Within r²SCAN+U, calcium ferrite-type NaCrTiO4 is found to have a volume of the conventional unit cell of 286.7 Å³ and a number of formula units Z of 4.
Within MACE-MPA-0 (machine-learned potential), CoCu2Al2 (space group I4mm) is found to have a volume of the conventional unit cell of 123.1 Å³ and a number of formula units Z of 2.